r²SCAN run on O9Se3Zr (No. 9) finished: unit-cell volume = 825.8 Å³, number of formula units Z = 4
PBEsol run on NbPt2SSe4Te (No. 8) finished: unit-cell volume (18 atoms) = 382.0 Å³, volume per atom = 21.22 Å³